Q: What does r2SCAN+U give for Fe(SO4)F2 (P4/n)?
A: The conventional cell volume is 239.8 Å³ and the number of formula units Z is 2.

Q: What does optPBE-vdW give for Ti4Zn (I4/mmm)?
A: The unit cell volume (Z = 2) is 166.7 Å³.

Task: estimate the DFT-PBEsol result for TiNb (Imma).
Answer: conventional cell volume (Z = 4) 135.8 Å³

Task: estimate the SG4 result for ordered Ba0.5Sr0.5Co2P4 (P4/mmm).
Answer: volume of the unit cell (14 atoms) 229.4 Å³